Computed values

| formula | space group | theory | density of states at the Fermi energy [per eV per atom] |
|---|---|---|---|
| Sc3Co2RuSn3 | P-62m | DFT (r2SCAN) | 0.57 |
| Ca8MgPd2 | C2/m | DFT (r2SCAN) | 0.83 |
| Ca4Al5Ge6 | Cmc21 | DFT (r2SCAN) | 0.20 |
| Li4Ba3Bi4 | Immm | r²SCAN+rVV10 | 0.14 |
| MgPd5Pt2 | Pbam | DFT (r2SCAN) | 1.21 |
| Ca2NiRh | R3m | r²SCAN+rVV10 | 0.95 |
| BaZn2Ga2 | I4/mmm | DFT (r2SCAN) | 0.39 |
| Ta2VRh5 | Pbam | DFT (r2SCAN) | 0.47 |
| D03-ordered CrFe3 | - | DFT (r2SCAN) | 0.76 |
| Ba3Bi2RuO9 | P-3c1 | DFT (r2SCAN) | 0.13 |
| La2CuIn3 | Pmm2 | DFT (r2SCAN) | 0.59 |
| Ca2LaZn2 | P4/mbm | DFT (r2SCAN) | 0.68 |